| crystal | symmetry | theory | result |
|---|---|---|---|
| Ti$_{3}$VRu$_{2}$ intermetallic | P4/mmm, tetragonal | r2SCAN | energy above hull (E$_{hull}$) 0.0 meV atom⁻¹; E$_{coh}$ 5.81 eV atom⁻¹; electronic density of states at the Fermi level N(E$_{F}$) 0.57 per eV per atom; bare Sommerfeld coefficient 8.10 mJ/(mol K²); theoretical density 7.38 g cm⁻³ |
| sodium palladium plutonium sulfide NaPdPu$_{2}$S$_{4}$ | Cmcm, orthorhombic | r2SCAN | energy above hull (E$_{hull}$) 78 meV atom⁻¹; E$_{coh}$ 4.58 eV atom⁻¹; electronic density of states at the Fermi level N(E$_{F}$) 0.65 per eV per atom; bare Sommerfeld coefficient 12.16 mJ/(mol K²); theoretical density 6.79 g cm⁻³; formation energy with SOC -1.630 eV atom⁻¹ |
| V2IrGa | Immm | r2SCAN | energy above hull (E$_{hull}$) 76 meV atom⁻¹; E$_{coh}$ 5.27 eV atom⁻¹; electronic density of states at the Fermi level N(E$_{F}$) 0.44 per eV per atom; bare Sommerfeld coefficient 4.16 mJ/(mol K²); theoretical density 11.05 g cm⁻³; formation energy with SOC -0.444 eV atom⁻¹ |
| Heusler FeCo$_{2}$Ge | - | r2SCAN | energy above hull (E$_{hull}$) 0.0 meV atom⁻¹; E$_{coh}$ 4.70 eV atom⁻¹; electronic density of states at the Fermi level N(E$_{F}$) 0.15 per eV per atom; bare Sommerfeld coefficient 1.44 mJ/(mol K²); theoretical density 8.82 g cm⁻³ |
| Y$_{5}$GeSe$_{4}$ | Immm, orthorhombic | r2SCAN | energy above hull (E$_{hull}$) 19 meV atom⁻¹; E$_{coh}$ 5.35 eV atom⁻¹; electronic density of states at the Fermi level N(E$_{F}$) 0.38 per eV per atom; bare Sommerfeld coefficient 8.9 mJ/(mol K²); theoretical density 5.69 g cm⁻³ |
| strontium copper arsenide SrCu$_{5}$As$_{3}$ | Cmcm, orthorhombic | r2SCAN | energy above hull (E$_{hull}$) 1 meV atom⁻¹; E$_{coh}$ 3.66 eV atom⁻¹; electronic density of states at the Fermi level N(E$_{F}$) 0.34 per eV per atom; bare Sommerfeld coefficient 7.20 mJ/(mol K²); theoretical density 6.99 g cm⁻³ |
| copper gallium silicide Cu$_{5}$GaSi | Cmcm, orthorhombic | r2SCAN | energy above hull (E$_{hull}$) 74 meV atom⁻¹; E$_{coh}$ 3.87 eV atom⁻¹; electronic density of states at the Fermi level N(E$_{F}$) 0.24 per eV per atom; bare Sommerfeld coefficient 4.06 mJ/(mol K²); theoretical density 7.88 g cm⁻³ |
| MgHfNi$_{2}$ intermetallic | Fm$\bar{3}$m, cubic | r2SCAN | energy above hull (E$_{hull}$) 51 meV atom⁻¹; E$_{coh}$ 4.67 eV atom⁻¹; electronic density of states at the Fermi level N(E$_{F}$) 0.63 per eV per atom; bare Sommerfeld coefficient 5.96 mJ/(mol K²); theoretical density 9.08 g cm⁻³; formation energy with SOC -0.330 eV atom⁻¹ |
| tantalum nickel telluride TaNi$_{2}$Te$_{2}$ | Pnma, orthorhombic | r2SCAN+rVV10 | energy above hull (E$_{hull}$) 3 meV atom⁻¹; E$_{coh}$ 5.02 eV atom⁻¹; electronic density of states at the Fermi level N(E$_{F}$) 0.46 per eV per atom; bare Sommerfeld coefficient 5.50 mJ/(mol K²); theoretical density 9.30 g cm⁻³; formation energy with SOC -0.383 eV atom⁻¹ |
| Ti$_{4}$VRh$_{3}$ intermetallic | I4/mmm, tetragonal | r2SCAN | energy above hull (E$_{hull}$) 0.0 meV atom⁻¹; E$_{coh}$ 5.65 eV atom⁻¹; electronic density of states at the Fermi level N(E$_{F}$) 0.37 per eV per atom; bare Sommerfeld coefficient 6.96 mJ/(mol K²); theoretical density 7.85 g cm⁻³ |
| cesium cerium thorium selenide Cs$_{3}$CeTh$_{2}$Se$_{6}$ | C2/m, monoclinic | r2SCAN+rVV10 | energy above hull (E$_{hull}$) 22 meV atom⁻¹; E$_{coh}$ 4.82 eV atom⁻¹; electronic density of states at the Fermi level N(E$_{F}$) 0.72 per eV per atom; bare Sommerfeld coefficient 20.5 mJ/(mol K²); theoretical density 6.05 g cm⁻³; formation energy with SOC -1.858 eV atom⁻¹ |
| La$_{2}$Ir$_{3}$Sn intermetallic | R$\bar{3}$m, rhombohedral | r2SCAN | energy above hull (E$_{hull}$) 110 meV atom⁻¹; E$_{coh}$ 6.14 eV atom⁻¹; electronic density of states at the Fermi level N(E$_{F}$) 0.68 per eV per atom; bare Sommerfeld coefficient 9.54 mJ/(mol K²); theoretical density 13.16 g cm⁻³; formation energy with SOC -0.709 eV atom⁻¹ |